Simulation summary

According to DFT (r2SCAN), Cr3Fe3SiAs2 in P-62m has a Cr 3d contribution to N(E_F) in states per eV per Cr atom of 0.75, a Fe 3d contribution to N(E_F) in states per eV per Fe atom of 0.72, a Si 3p contribution to N(E_F) in states per eV per Si atom of 0.14, an As 4s contribution to N(E_F) in states per eV per As atom of 0.025 and an As 4p contribution to N(E_F) in states per eV per As atom of 0.17. According to DFT (r2SCAN), Mg3In4Sn in C2/m, no. 12 has an In 5s contribution to N(E_F) in states per eV per In atom of 0.13, an In 5p contribution to N(E_F) in states per eV per In atom of 0.37, a Sn 5s contribution to N(E_F) in states per eV per Sn atom of 0.070 and a Sn 5p contribution to N(E_F) in states per eV per Sn atom of 0.45. At the DFT (r2SCAN) level, Ni6ZnP3 in Cmc21, no. 36 shows a Ni 3d contribution to N(E_F) in states per eV per Ni atom of 0.38, a Zn 3d contribution to N(E_F) in states per eV per Zn atom of 0.006 and a P 3p contribution to N(E_F) in states per eV per P atom of 0.27. At the r²SCAN+U level, La5Ti5O17 in Pnnm shows a La 5d contribution to N(E_F) in states per eV per La atom of 0.015, a La 4f contribution to N(E_F) in states per eV per La atom of 0.013, a Ti 3d contribution to N(E_F) in states per eV per Ti atom of 0.28 and an O 2p contribution to N(E_F) in states per eV per O atom of 0.012. At the r²SCAN+rVV10 level, LaIn2SnTe4 in P2/m, no. 10 shows a La 5d contribution to N(E_F) in states per eV per La atom of 0.52, a La 4f contribution to N(E_F) in states per eV per La atom of 0.059, an In 5s contribution to N(E_F) in states per eV per In atom of 0.64, an In 5p contribution to N(E_F) in states per eV per In atom of 0.054, a Sn 5s contribution to N(E_F) in states per eV per Sn atom of 0.13 and a Sn 5p contribution to N(E_F) in states per eV per Sn atom of 0.21. According to DFT (r2SCAN), Sr4Mg3Pd2 in C2/m, no. 12 has a Sr 4d contribution to N(E_F) in states per eV per Sr atom of 0.84 and a Pd 4d contribution to N(E_F) in states per eV per Pd atom of 0.11. At the DFT (r2SCAN) level, Cr2RhIr in Cmmm shows a Cr 3d contribution to N(E_F) in states per eV per Cr atom of 0.99, a Rh 4d contribution to N(E_F) in states per eV per Rh atom of 0.63 and an Ir 5d contribution to N(E_F) in states per eV per Ir atom of 0.82. According to DFT (r2SCAN), Sc4Co2CuGa in R-3m has a Sc 3d contribution to N(E_F) in states per eV per Sc atom of 0.55, a Co 3d contribution to N(E_F) in states per eV per Co atom of 0.22, a Cu 3d contribution to N(E_F) in states per eV per Cu atom of 0.15, a Ga 4s contribution to N(E_F) in states per eV per Ga atom of 0.012 and a Ga 4p contribution to N(E_F) in states per eV per Ga atom of 0.12. At the DFT (r2SCAN) level, ScAuGa5 in P4/mmm, no. 123 shows a Sc 3d contribution to N(E_F) in states per eV per Sc atom of 0.55, an Au 5d contribution to N(E_F) in states per eV per Au atom of 0.086, a Ga 4s contribution to N(E_F) in states per eV per Ga atom of 0.099 and a Ga 4p contribution to N(E_F) in states per eV per Ga atom of 0.22. At the r²SCAN+rVV10 level, La4GeS3 in I4/mmm, no. 139 shows a La 5d contribution to N(E_F) in states per eV per La atom of 0.50, a La 4f contribution to N(E_F) in states per eV per La atom of 0.11, a Ge 4s contribution to N(E_F) in states per eV per Ge atom of 0.004, a Ge 4p contribution to N(E_F) in states per eV per Ge atom of 0.24 and a S 3p contribution to N(E_F) in states per eV per S atom of 0.044. At the DFT (r2SCAN) level, Cu4GaGe in Imma, no. 74 shows a Cu 3d contribution to N(E_F) in states per eV per Cu atom of 0.069, a Ga 4s contribution to N(E_F) in states per eV per Ga atom of 0.045, a Ga 4p contribution to N(E_F) in states per eV per Ga atom of 0.26, a Ge 4s contribution to N(E_F) in states per eV per Ge atom of 0.046 and a Ge 4p contribution to N(E_F) in states per eV per Ge atom of 0.29. According to DFT (r2SCAN), Li3PuTi2S6 in C2/m, no. 12 has a Pu 6d contribution to N(E_F) in states per eV per Pu atom of 0.11, a Pu 5f contribution to N(E_F) in states per eV per Pu atom of 0.49, a Ti 3d contribution to N(E_F) in states per eV per Ti atom of 0.81 and a S 3p contribution to N(E_F) in states per eV per S atom of 0.041. According to DFT (r2SCAN), CrB-type niobium monoboride in Cmcm, no. 63 has a Nb 4d contribution to N(E_F) in states per eV per Nb atom of 0.41 and a B 2p contribution to N(E_F) in states per eV per B atom of 0.043. According to DFT (r2SCAN), Sc8AsSe4S3 in R-3m has a Sc 3d contribution to N(E_F) in states per eV per Sc atom of 0.88, an As 4s contribution to N(E_F) in states per eV per As atom of 0.005, an As 4p contribution to N(E_F) in states per eV per As atom of 0.062, a Se 4p contribution to N(E_F) in states per eV per Se atom of 0.078 and a S 3p contribution to N(E_F) in states per eV per S atom of 0.038. According to DFT (r2SCAN), WN in Cm has a W 5d contribution to N(E_F) in states per eV per W atom of 0.15 and a N 2p contribution to N(E_F) in states per eV per N atom of 0.039. At the r²SCAN+rVV10 level, Y4BiTe2Se in P2/m, no. 10 shows an Y 4d contribution to N(E_F) in states per eV per Y atom of 0.72, a Bi 6s contribution to N(E_F) in states per eV per Bi atom of 0.006, a Bi 6p contribution to N(E_F) in states per eV per Bi atom of 0.088, a Te 5s contribution to N(E_F) in states per eV per Te atom of 0.005, a Te 5p contribution to N(E_F) in states per eV per Te atom of 0.078 and a Se 4p contribution to N(E_F) in states per eV per Se atom of 0.040. At the DFT (r2SCAN) level, MgAu3Ge in P-1 shows an Au 5d contribution to N(E_F) in states per eV per Au atom of 0.062, a Ge 4s contribution to N(E_F) in states per eV per Ge atom of 0.045 and a Ge 4p contribution to N(E_F) in states per eV per Ge atom of 0.36. According to DFT (r2SCAN), MgZr2Au3 in P4/mmm, no. 123 has a Zr 4d contribution to N(E_F) in states per eV per Zr atom of 0.99 and an Au 5d contribution to N(E_F) in states per eV per Au atom of 0.098. According to DFT (r2SCAN), Mg2Ag4Ga5 in Immm, no. 71 has an Ag 4d contribution to N(E_F) in states per eV per Ag atom of 0.061, a Ga 4s contribution to N(E_F) in states per eV per Ga atom of 0.094 and a Ga 4p contribution to N(E_F) in states per eV per Ga atom of 0.44. According to DFT (r2SCAN), Ti4C2BiS in P-6m2, no. 187 has a Ti 3d contribution to N(E_F) in states per eV per Ti atom of 0.76, a C 2p contribution to N(E_F) in states per eV per C atom of 0.036, a Bi 6s contribution to N(E_F) in states per eV per Bi atom of 0.025, a Bi 6p contribution to N(E_F) in states per eV per Bi atom of 0.33 and a S 3p contribution to N(E_F) in states per eV per S atom of 0.032. According to DFT (r2SCAN), MgRu4Sn3 in I4/mmm has a Ru 4d contribution to N(E_F) in states per eV per Ru atom of 0.43, a Sn 5s contribution to N(E_F) in states per eV per Sn atom of 0.014 and a Sn 5p contribution to N(E_F) in states per eV per Sn atom of 0.11. At the DFT (r2SCAN) level, Mo4Rh5Zn in P4/mmm, no. 123 shows a Mo 4d contribution to N(E_F) in states per eV per Mo atom of 0.62, a Rh 4d contribution to N(E_F) in states per eV per Rh atom of 0.37 and a Zn 3d contribution to N(E_F) in states per eV per Zn atom of 0.014. According to DFT (r2SCAN), Ba2PtIn in Amm2, no. 38 has a Ba 5d contribution to N(E_F) in states per eV per Ba atom of 0.79, a Pt 5d contribution to N(E_F) in states per eV per Pt atom of 0.25, an In 5s contribution to N(E_F) in states per eV per In atom of 0.025 and an In 5p contribution to N(E_F) in states per eV per In atom of 1.12. According to DFT (r2SCAN), Sc4Rh2In5 in P2/m has a Sc 3d contribution to N(E_F) in states per eV per Sc atom of 0.62, a Rh 4d contribution to N(E_F) in states per eV per Rh atom of 0.25, an In 5s contribution to N(E_F) in states per eV per In atom of 0.039 and an In 5p contribution to N(E_F) in states per eV per In atom of 0.38.